DFT results

DFT (PBEsol) run on SnTe2 (tin ditelluride) in No. 164 finished: cell volume (3 atoms) = 90.41 Å³
r2SCAN meta-GGA run on SnRb4 in No. 229 finished: cell volume = 702.1 Å³, number of atoms in the cell = 10